DFT results

MACE-MPA-0 (machine-learned potential) gives CdZnO2 (space group P-6m2) a cell volume V of 56.68 Å³, a number of formula units Z of 1 and a volume per atom of 14.17 Å³.
r2SCAN+rVV10 predicts that TlPSeS2 (space group Immm) has a cell volume V (20 atoms) of 504.2 Å³.
SevenNet-0 (machine-learned potential) gives Zr6Cr3CuIr2 (space group Cmmm) a cell volume V (24 atoms) of 419.1 Å³ and a volume per atom of 17.46 Å³.
PBE0 gives SrGeB₂O₆ (space group P2₁/c) a cell volume V (Z = 4) of 432.8 Å³ and a volume per atom of 10.82 Å³.